Simulation summary

Formula & Symmetry & Functional & Result \\
\hline
CsGe₂I₆K & R3m & PET-MAD-S 1.6 (machine-learned potential) & unit cell volume (hexagonal axes) 1320 Å³; number of atoms in the cell 30 \\
AgAsBa₂ & Fm3̄m & r2SCAN+D3(BJ) & unit cell volume 512.2 Å³; number of formula units Z 4 \\
NSr₂ & R3̄m & rev-vdW-DF2 & unit cell volume (hexagonal axes) 266.1 Å³; number of formula units Z 3 \\
Co₂I₇Ti & C2/m & r2SCAN+U+rVV10 & unit cell volume (40 atoms) 1334 Å³ \\
InAl4N2As3 & I-4m2 & MS-PBEl & unit cell volume 358.8 Å³; number of atoms in the cell 20 \\
Ba₂O₆OsSc & P4/mmm & r2SCAN meta-GGA & unit cell volume 135.9 Å³; number of atoms in the cell 10 \\
hexagonal-diamond Ge & - & PET-OMat-S (machine-learned potential) & unit cell volume (4 atoms) 95.84 Å³ \\
KLaZr2O6 & Imm2 & BEEF-vdW & unit cell volume 286.6 Å³; number of formula units Z 2; volume per atom 14.33 Å³ \\
Sr32ScV7N32 & P1 & r2SCAN meta-GGA & unit cell volume 1347 Å³; number of formula units Z 1 \\
Cd₅S₂Se₃ & Imm2 & Stillinger-Weber (force field) & unit cell volume (20 atoms) 530.2 Å³ \\
Ag₃Cr₃S₂SeTe₃ & Cm & DFT-LDA & unit cell volume 489.9 Å³; number of formula units Z 2 \\
Ag₂MgSe₄Sn & P4̄2m & SevenNet-l3i5 (machine-learned potential) & unit cell volume 227.2 Å³; number of atoms in the cell 8 \\
RuAl2 & I4/mmm & DFT (PBEsol) & unit cell volume (Z = 2) 82.07 Å³; volume per atom 13.68 Å³ \\
AsEu₂I & R3̄m & r2SCAN meta-GGA & unit cell volume (hexagonal axes, 12 atoms) 400.0 Å³ \\
Ba3OTe2 & P4/nmm & r2SCAN+rVV10 & unit cell volume 429.1 Å³; number of formula units Z 2 \\
Al₂GaN₄Y & Pm & r2SCAN+SOC & unit cell volume (8 atoms) 99.39 Å³; volume per atom 12.42 Å³ \\
PbSSeTe₂Zn₃ & Cm & DFT (PBE) & unit cell volume 451.9 Å³; number of atoms in the cell 16; volume per atom 28.24 Å³ \\
Cs₃Pd₂RbTe₄ & C2 & PET-OMAD-S+D3(BJ) (machine-learned potential) & unit cell volume 678.3 Å³; number of formula units Z 2 \\
AuMoTi₂ & P4/mmm & r2SCAN+SOC & unit cell volume (4 atoms) 64.74 Å³; volume per atom 16.19 Å³ \\
HfMo₃N₄ & P4/mmm & SevenNet-l3i5 (machine-learned potential) & unit cell volume 84.71 Å³; number of formula units Z 1 \\
O₃SnTi & Amm2 & r2SCAN meta-GGA & unit cell volume (10 atoms) 126.6 Å³ \\
BaRh2Zn & R-3m & PET-OMat-S (machine-learned potential) & unit cell volume (hexagonal axes, Z = 3) 293.1 Å³ \\
CoMoPtTa & Pmmm & DFT-LDA & unit cell volume 56.10 Å³; number of atoms in the cell 4 \\
Na2AgMnBr6 & P1 & r2SCAN+U+rVV10 & unit cell volume 268.4 Å³; number of formula units Z 1 \\